* Cu4FeGe2S7 in C2, Fe 2p core-level photoemission, reference: LaFePO, in space group 129: r2SCAN initial state part of the shift 0.38 eV
* ZrVO4 in P2/c, V 2p core-level photoemission, reference: vanadium, in space group 229: r2SCAN initial state part of the shift 1.74 eV
* VO2 in P4/ncc, O 1s core-level photoemission, reference: IrO2, in space group 136: r2SCAN initial state part of the shift -1.05 eV
* La2BiO2 in I4/mmm, La 3d core level, reference: fcc lanthanum, in space group 225: r2SCAN initial state part of the shift -0.87 eV
* rhombohedral perovskite LaGaO3, La 3d core-level photoemission, reference: fcc lanthanum, in space group 225: r2SCAN initial state part of the shift -3.08 eV